{"compound": "In4Se3S", "space_group": "Pm-3m", "method": "PET-OMat-S (machine-learned potential)", "unit-cell volume (8 atoms) [Å³]": 202.5, "volume per atom [Å³]": 25.32}
{"compound": "W2NiC2", "space_group": "P63/mmc", "method": "r²SCAN", "unit-cell volume (10 atoms) [Å³]": 112.5}
{"compound": "SnMgNaKSe4", "space_group": "P422", "method": "r2SCAN+rVV10", "unit-cell volume [Å³]": 413.8, "number of atoms in the cell": 16}
{"compound": "PtIr2Zr", "space_group": "Cmmm", "method": "optB88-vdW", "unit-cell volume (Z = 2) [Å³]": 128.0}
{"compound": "ordered Mg0.5Cd0.5Te", "space_group": "Cm", "method": "r²SCAN", "unit-cell volume [Å³]": 552.0, "number of atoms in the cell": 16}
{"compound": "scheelite-type lead(II) tungstate", "space_group": "I4_1/a", "method": "HSE06", "unit-cell volume (24 atoms) [Å³]": 366.8, "volume per atom [Å³]": 15.28}
{"compound": "ZnScPS", "space_group": "P6_3mc", "method": "r2SCAN+rVV10", "unit-cell volume [Å³]": 153.3, "number of atoms in the cell": 8, "volume per atom [Å³]": 19.16}
{"compound": "CaSrO2", "space_group": "I4_1/amd", "method": "r²SCAN", "unit-cell volume [Å³]": 248.2, "number of formula units Z": 4}
{"compound": "Bi2K", "space_group": "Fd-3m", "method": "r²SCAN", "unit-cell volume (24 atoms) [Å³]": 868.9}
{"compound": "AgPN2", "space_group": "I-42d", "method": "LDA", "unit-cell volume (Z = 4) [Å³]": 170.6}
{"compound": "AlRhTa4", "space_group": "I422", "method": "optB86b-vdW", "unit-cell volume (Z = 2) [Å³]": 203.7}
{"compound": "orthorhombic NiLi2O2", "method": "r2SCAN+U", "unit-cell volume (10 atoms) [Å³]": 92.30}
{"compound": "FeN", "space_group": "F-43m", "method": "r²SCAN", "unit-cell volume (8 atoms) [Å³]": 87.52}
{"compound": "Co4Nb4Si7", "space_group": "I4/mmm", "method": "r²SCAN", "unit-cell volume (60 atoms) [Å³]": 771.6, "volume per atom [Å³]": 12.86}
{"compound": "In2Ir3Zr2", "space_group": "R-3m", "method": "mBEEF", "unit-cell volume (hexagonal axes) [Å³]": 392.2, "number of formula units Z": 3}
{"compound": "Rh4LaB4", "space_group": "P4_2/n", "method": "GGA-PBE", "unit-cell volume [Å³]": 232.7, "number of atoms in the cell": 18}